Computed values

- Pd6PtAu2Hg9 [Cmmm]: r²SCAN cell volume (36 atoms) 645.8 Å³, volume per atom 17.94 Å³
- cubic tetranickel nitride: CHGNet 0.3.0 (machine-learned potential) cell volume (5 atoms) 51.29 Å³, volume per atom 10.26 Å³
- V2MoFe [Fm-3m]: SevenNet-0 (machine-learned potential) cell volume 212.0 Å³, number of formula units Z 4
- chalcopyrite cadmium tin arsenide: vdW-DF2 cell volume 516.3 Å³, number of formula units Z 4
- La3InGe [Fmmm]: GGA-PBEsol cell volume (40 atoms) 1142 Å³
- Bi8Se [P-3m1]: r2SCAN+D4 cell volume (9 atoms) 297.0 Å³
- CaCo2As2 [I4/mmm]: HSE03 cell volume (10 atoms) 161.3 Å³
- V4Mo [R-3m]: TM cell volume (hexagonal axes) 206.0 Å³, number of formula units Z 3, volume per atom 13.73 Å³
- Sr2GaRuO6 [Pm-3m]: HSE cell volume 474.0 Å³, number of formula units Z 4
- CsNp3O9 [P-1]: r2SCAN+U cell volume (Z = 1) 231.3 Å³, volume per atom 17.79 Å³
- Cs2PdAuI5 [P4/mmm]: r²SCAN cell volume 374.8 Å³, number of formula units Z 1, volume per atom 41.64 Å³
- MgF2 [Pa-3]: GGA-PBEsol cell volume (12 atoms) 120.6 Å³
- Hf2Nb3N5 [R-3m]: PET-MAD-S 1.6 (machine-learned potential) cell volume (hexagonal axes) 336.1 Å³, number of formula units Z 3
- ScInGa4Al2N8 [I-4m2]: GGA-PBE cell volume (32 atoms) 394.2 Å³
- NpGe3 [P4/mmm]: PET-OMat-S (machine-learned potential) cell volume 74.80 Å³, number of atoms in the cell 4
- Hf2Zr2Al2Si [Cmmm]: r²SCAN cell volume 261.8 Å³, number of atoms in the cell 14, volume per atom 18.70 Å³
- PrMg5Pt2 [Immm]: GGA-PBEsol cell volume 339.8 Å³, number of formula units Z 2
- MnNpO4 [Cmmm]: r2SCAN+U cell volume 151.1 Å³, number of formula units Z 2
- ScIn3N4 [Pm-3m]: GGA-PBE cell volume 103.4 Å³, number of formula units Z 1
- Be4BC [P4/mmm]: r²SCAN cell volume (Z = 1) 43.86 Å³
- NbSe2F [P4/mmm]: LDA cell volume 97.78 Å³, number of formula units Z 1
- TiZnSi [Cmcm]: LDA cell volume 170.4 Å³, number of formula units Z 4, volume per atom 14.20 Å³
- r-boron nitride [R3m]: r2SCAN+rVV10 cell volume (hexagonal axes, 6 atoms) 52.83 Å³, volume per atom 8.805 Å³
- calcite-type scandium borate [R-3c]: GGA-PBE cell volume (hexagonal axes) 308.8 Å³, number of atoms in the cell 30
- Ba2AuInO4 [P4/mmm]: r²SCAN cell volume (8 atoms) 148.0 Å³, volume per atom 18.50 Å³
- K2AuAsCl6 [Fm-3m]: PET-MAD-S 1.6 (machine-learned potential) cell volume (40 atoms) 1074 Å³, volume per atom 26.86 Å³
- RuCoCu4Al6 [P2/m]: LDA cell volume (12 atoms) 157.9 Å³
- Hf4InGaO2 [P-6m2]: r2SCAN-L cell volume (8 atoms) 127.5 Å³
- Fe6Co5Ni [P-3m1]: r²SCAN cell volume (12 atoms) 137.3 Å³, volume per atom 11.44 Å³
- ilmenite-type cobalt titanate: r2SCAN+rVV10 cell volume (hexagonal axes, Z = 6) 303.0 Å³, volume per atom 10.10 Å³
- Ca2LuSe2S [P-3m1]: r²SCAN cell volume 140.8 Å³, number of atoms in the cell 6
- Rh8H7 [Fm-3m]: GGA-PBEsol cell volume (60 atoms) 498.6 Å³